DFT results

| crystal | space group | case | functional | remark | result |
|---|---|---|---|---|---|
| GeSi10C5 | P3m1 | - | GGA-PBEsol | - | DOS near EF (about ±0.4 eV) 0.251 states/eV per atom |
| scandium nickel silicide (Sc12Ni6Si) | Im-3 | - | r²SCAN | - | cell volume per atom 18.7 A^3/atom |
| thallium neptunium plutonium sulfide (Tl2NpPuS4) | P2/m | - | r2SCAN+rVV10 shifted to the HSE06 gap | - | index of refraction at 589 nm for light polarized perpendicular to the ab-plane 2.68; refractive index along the b axis at 589 nm 3.57; refractive index along the a axis at 589 nm 3.72 |
| Ti4SiN3 | P6_3/mmc | at 600 K | r²SCAN | metallic, and in good metals electrons carry most of the heat; by r2SCAN, their part is 20 W/(m K) at 300 K; the lattice part leaves out scattering by electrons, so may be too high | κ_lat (a axis) 7.4 W m⁻¹ K⁻¹; lattice thermal conductivity along the b axis 7.4 W m⁻¹ K⁻¹; κph ∥ c 6.2 W m⁻¹ K⁻¹ |
| titanium indium nitride (Ti3InN) | Pm-3m | (110) slab, TiInN termination above 2 Ti and, on the other side, 2 Ti termination above TiInN | r²SCAN | - | average surface formation energy 2.04 J/m2; mean surface stress (fxx + fyy)/2 (tension positive) 1.2 N/m |
| ZrPt9Sb2 | P4/mmm | - | r²SCAN | - | product of resistivity and electron mean free path along the least favourable axis 28.2 ×10⁻¹⁶ Ω m² |
| MoB (molybdenum monoboride) | I4_1/amd | +1.6% biaxial strain in the (100) plane | MACE-MPA-0 (machine-learned potential) | - | lowest ω_opt(Γ) (< 0 if imaginary) 132.6 1/cm |
| C9H9Br3N2O3 | P-1 | - | r2SCAN+rVV10 | - | me* at 6° from a 2.9 m_0; me* (19° from c*) 12 m_0 |
| CsAl(SO4)2 (caesium aluminium sulfate) | P-3m1 | conduction electrons | HSE06 + SOC | - | thermoelectric power at 600 K and a carrier density of 1e+18 cm⁻³ -497 μV/K; thermoelectric power at 600 K and a carrier density of 1e+19 cm⁻³ -301 μV/K; thermoelectric power at 600 K and a carrier density of 1e+20 cm⁻³ -126 μV/K |
| scheelite lutetium orthovanadate | - | chromium atom occupying a lutetium lattice site (Cr_Lu), in the growth that favours it most | r2SCAN with HSE06 band edges | - | ΔEf(q = -3) with the Fermi energy at the VBM 12.78 eV |
| titanium niobium oxide (TiNbO4) | Cmmm | - | HSE | - | calculated E_gap 0.00 eV |
| W2Ni5Pt5 | C2/m | - | r²SCAN | - | Fermi-level density of states 0.75 per eV per atom |
| amorphous Co58Si18B16Zr8 | - | - | r²SCAN | a learned potential made the glass; this method failed its lab check | phonon contribution to the thermal conductivity at room temperature 0.75 W m⁻¹ K⁻¹ |
| calcium gold phosphide (Ca2AuP) | R3m | - | HSE | - | cell volume per atom 27.6 A^3/atom |
| magnesium niobium nickel antimonide (Mg2NbNi3Sb3) | Cc | - | r²SCAN | - | conduction-band density-of-states effective mass 1.7 m_0; 300 K effective density of conduction-band states NC 5.8e+19 cm⁻³; energy separation between the two lowest conduction bands 0.03 eV; effective mass (holes) 0.76 m_0; hole density-of-states effective mass 1.2 m_0; hole effective density of states (Nv) at room temperature 3.4e+19 cm⁻³ |
| TaNbWMo | F-43m | - | AM05 | - | ΔEf -0.11 eV per atom |
| intermetallic Fe3Ni2Rh3 | Immm | - | r²SCAN | - | shortest Fe–Ni bond length 2.35 Å; shortest Fe–Rh bond length 2.56 Å |
| CaGeO3 wollastonite | P-1 | +0.8% biaxial strain in the (001) plane | r²SCAN | - | calculated smallest valence-to-conduction band gap at the same k-point 4.255 eV |
| FeMnLaCaO6 | Pc | - | r2SCAN+U | - | calculated E_gap 1.83 eV |
| potassium thallium gold chloride (K2TlAuCl6) | P-1 | - | r2SCAN+rVV10 shifted to the HSE06 gap | - | zero-frequency electronic refractive index 2.20; ε_inf 4.82; refractive index n (λ = 589 nm) 2.84; birefringence in the long-wavelength limit 0.504; Δn at 589 nm 1.500; energy at which direct absorption first reaches 1 per micrometre 1.81 eV |
| Zr5Sb3N | P6_3/mcm | - | r²SCAN | - | Zr 4d PDOS at EF (states/eV/Zr atom) 0.95; Sb 5s PDOS at EF (states/eV/Sb atom) 0.021; Sb 5p PDOS at EF (states/eV/Sb atom) 0.11; N 2p PDOS at EF (states/eV/N atom) 0.12 |
| iron zirconium sulfide (FeZr2S4) | Cm | at 600 K | r²SCAN | - | single-grain lattice thermal conductivity κl (a axis, 100 nm grain) 2.4 W m⁻¹ K⁻¹; κL along b in a single 100 nm grain 4.7 W m⁻¹ K⁻¹; lattice thermal conductivity κL of an individual 100 nm crystallite along the c axis 3.5 W m⁻¹ K⁻¹ |
| strontium indium tin hydride (SrInSnH) | P3m1 | - | r²SCAN | - | orientationally averaged effective hole mass (harmonic average) 0.093 m_0 |
| intermetallic Ca2LaMg2 | Cmcm | - | r²SCAN | - | shortest Ca–Mg bond length 3.36 Å; shortest La–Mg bond length 3.43 Å |
| RbLaW2O8 (rubidium lanthanum tungstate) | C2/m | at 600 K | r²SCAN | - | single-grain lattice thermal conductivity κl (a axis, 100 nm grain) 1.2 W m⁻¹ K⁻¹; κL along b in a single 100 nm grain 1.3 W m⁻¹ K⁻¹; lattice thermal conductivity κL of an individual 100 nm crystallite along the c axis 1.3 W m⁻¹ K⁻¹ |
| zinc beryllium oxide (Zn3BeO4) | I-42m | - | r2SCAN+rVV10 | - | ΔEf -1.97 eV per atom |
| Ti3Zr3GeSi2 | P-62m | - | PET-MAD-S 1.6 (machine-learned potential) | - | ΔEf -0.81 eV per atom |
| strontium titanium nitride (SrTiN2) | P4/nmm | chromium atom occupying a titanium lattice site (CrTi) | r2SCAN with HSE06 band edges | further charges may be stable | full width at half maximum of the emission band at room temperature for electron capture at charge +2 0.44 eV |
| amorphous Hf2Si2O5N2 | - | C on O's site, mean over sites | HSE | this method missed its lab check in oxides; a learned potential made the glass | vertical (Franck–Condon) 0 → +1 transition level above the VBM 0.67 eV; vertical (Franck–Condon) 0 → +1 transition level below the CBM 3.71 eV; vertical (Franck–Condon) -1 → 0 transition level above the VBM 0.32 eV; vertical (Franck–Condon) -1 → 0 transition level below the CBM 4.07 eV; vertical (Franck–Condon) -1 → -2 transition level above the VBM 3.57 eV; vertical (Franck–Condon) -1 → -2 transition level below the CBM 0.81 eV |
| CuAu (101) deposited on baddeleyite-structured zirconia (001) | - | - | r2SCAN+rVV10 with HSE06 band edges | - | electron injection barrier 1.53 eV |
| iron titanium nitride (FeTi5N6) | C2/m | - | r²SCAN | - | ΔEf -1.63 eV per atom |
| intermetallic Mg3NiPt2 | Cmmm | - | r²SCAN | - | EFG tensor eigenvalue Vzz for Ni 1.94 ×10²¹ V/m²; EFG asymmetry parameter η at the Ni site 0.07; absolute value of eQV_zz/h at the nickel nucleus 7.59 MHz; highest nuclear quadrupole resonance frequency of nickel 3.80 MHz |